Simulation summary

r²SCAN run on La2Fe2S5 (space group No. 36) finished: nearest neighbours (Fe–S) = 2.33 Å, nearest neighbours (La–S) = 2.93 Å
r²SCAN run on La5Co19 (space group No. 166) finished: magnetisation = 0.86 T, spin polarisation at Fermi level = -68 %; vs observed: La5Co19 (phase not stated): saturation magnetisation 0.625 T
r2SCAN+rVV10 run on tetragonal Hf3Te2(001) on a monoclinic AlNbO4(001) substrate finished: shortest distance across = 3.39 Å, interface dipole = -0.0601 eV
r2SCAN+rVV10 run on GaAlP12N22 (space group No. 6) finished: volume = 9.8 Å³/atom
r2SCAN with HSE06 band edges run on La4Al2O9 (space group P21/c), Mg on La's site, site 4e at 0.47 0.58 0.19, in the growth that favours it most finished: formation energy with Fermi level at valence band top (charge +2) = 2.21 eV, formation energy with Fermi level at valence band top (charge 0) = 2.96 eV, formation energy with Fermi level at valence band top (charge -1) = 4.33 eV
r²SCAN run on Sr2RhGa7 (space group No. 115) finished: states at the Fermi level = 0.45 per eV per atom
r2SCAN+rVV10 run on C12H17Cl2NO4 (space group No. 2) finished: energy above hull = 237 meV/atom, cohesive energy = 4.52 eV/atom, density = 1.52 g/cm³
HSE06 run on Ag2O(SO4)2 (space group No. 109) finished: calculated band gap = 2.06 eV
r2SCAN+rVV10 shifted to the HSE06 gap run on NaCl·2H2O (space group P21/c) finished: onset of direct absorption at 1 per μm = 6.71 eV, calculated onset above band gap = 0.07 eV, onset of direct absorption at 10 per μm = 7.34 eV, direct absorption at 589 nm = 0.00 per μm, efficiency of an ideal solar cell 0.5 μm thick by direct absorption = 0.0 %
r2SCAN+rVV10 run on RbAlThSe4 (space group No. 11) finished: energy above hull = 32 meV/atom, cohesive energy = 4.72 eV/atom, density = 5.29 g/cm³, formation energy with spin-orbit coupling = -1.614 eV/atom
r2SCAN+rVV10 run on Cs2HgTeBr6 (space group No. 225) finished: states at the Fermi level = 0.033 per eV per atom
r2SCAN+DMFT at 600 K with a fixed double counting, paramagnetic run on Co5Ti7N6 (space group P4/mmm), double counting: fixed, bands: r2scan, kelvin: 600 finished: paramagnet's gap by DMFT = 0.0 eV, paramagnet's largest lasting local moment along one axis by DMFT = 1.47 μB, largest instantaneous local moment along one axis by DMFT = 1.79 μB